DFT-r2SCAN gives amorphous Ga53In26Zn21 oxide (remark: a learned potential made the glass) an εs of 13.227.
DFT-r2SCAN predicts that amorphous Ta56Si29Hf15 oxide (remark: a learned potential made the glass) has an εs of 11.624.
DFT-r2SCAN gives Nb2O5-ZrO2 glass (43.9 mol% Nb2O5, balance ZrO2) (remark: a learned potential made the glass) an εs of 23.915.